DFT results

Calculations on Fe6IrPt5 [Immm, No. 71] with DFT (r2SCAN) yield a ρλ figure of merit along the worst transport axis of 30.4 ×10⁻¹⁶ Ω m². With DFT (r2SCAN), we obtain for In2Pt3Sc [Cmmm, No. 65] a ρλ figure of merit along the worst transport axis of 55.7 ×10⁻¹⁶ Ω m². Calculations on HfAgGa [P-6m2] with DFT (r2SCAN) yield a ρλ figure of merit along the worst transport axis of 18.7 ×10⁻¹⁶ Ω m². Calculations on Sr2Pd6Ge [C2/m] with DFT (r2SCAN) yield a ρλ figure of merit along the worst transport axis of 30.4 ×10⁻¹⁶ Ω m². With DFT (r2SCAN), we obtain for Al2La3Mg [P-3m1, No. 164] a ρλ figure of merit along the worst transport axis of 40.7 ×10⁻¹⁶ Ω m². With DFT (r2SCAN), we obtain for Sc3Zn2 [P4/mmm, No. 123] a ρλ figure of merit along the worst transport axis of 31.9 ×10⁻¹⁶ Ω m² and a current spin polarization of 3 %. Calculations on Ag4Sc3 [I4/mmm, No. 139] with DFT (r2SCAN) yield a ρλ figure of merit along the worst transport axis of 46.3 ×10⁻¹⁶ Ω m². Calculations on FePd6Zn2 [P42/mnm] with DFT (r2SCAN) yield a ρλ figure of merit along the worst transport axis of 15.5 ×10⁻¹⁶ Ω m² and a current spin polarization of 49 %.